{"compound": "WMo5", "space_group": "C2/m", "method": "HSE06", "theoretical VBM–CBM gap [eV]": 0.00}
{"compound": "Pa2Se4Br", "space_group": "Ima2", "method": "r2SCAN+rVV10", "theoretical VBM–CBM gap [eV]": 0.00}
{"compound": "NbNiB2(001)", "space_group": "Pnma", "system": "8.1 Å film", "method": "HSE12", "theoretical VBM–CBM gap [eV]": 0.00}
{"compound": "HfAg5", "space_group": "P4/mmm", "system": "+1% biaxial strain in the (001) plane", "method": "PBEsol+SOC", "theoretical VBM–CBM gap [eV]": 0.00}